DFT results

Formula	Space group	Case	Functional	Remark	Result
WCoB	Pnma	n-type carriers	r2SCAN+SOC	The undoped crystal's own electrons and holes change the coefficient by 10 μV/K or more up to 10²¹ per cm³ at 300 K, up to 10²¹ at 600 K and up to 10²¹ at 900 K, and the second set's often at heavier doping and lower temperature too. Those values hang on the overlap, and on giving electrons and holes the same relaxation time. r2SCAN can close a real gap. HSE06 gives these bands no gap	thermoelectric power (TEP) at 900 K with doping of 1e+18 per cubic centimetre -11 uV/K; thermoelectric power (TEP) at 900 K with doping of 1e+19 per cubic centimetre -11 uV/K; thermoelectric power (TEP) at 900 K with doping of 1e+20 per cubic centimetre -12 uV/K; thermoelectric power (TEP) at 900 K with doping of 1e+21 per cubic centimetre -22 uV/K
TiV$_{2}$Cr	Immm	-	MACE-MPA-0 (machine-learned potential)	-	bulk modulus B 152 GPa
Sr$_{5}$Ca$_{4}$Mg	P4/mmm	-	r2SCAN meta-GGA	-	mean Sr Bader volume 32.8 Å³; mean Ca Bader volume 63.3 Å³; mean Mg Bader volume 55.7 Å³
SrMgAu$_{2}$Zn	I$\bar{4}$m2	-	r2SCAN meta-GGA	-	partial DOS of Sr 4d states at E$_{F}$ per eV and Sr atom 0.72; partial DOS of Au 5d states at E$_{F}$ per eV and Au atom 0.050; partial DOS of Zn 3d states at E$_{F}$ per eV and Zn atom 0.004